DFT results

According to r2SCAN+rVV10, Ge2InSbSe5 (space group R3m, rhombohedral) has a unit-cell volume (hexagonal axes) of 678.6 Å³ and a number of formula units Z of 3.
According to r2SCAN+rVV10, C3H9Cl2PPt (space group P21/c, monoclinic) has a unit-cell volume (Z = 4) of 755.2 Å³.